LaYCoIn (space group Cmc2₁) was studied in r2SCAN meta-GGA, where its average volume per atom equals 25.3 Å3/atom.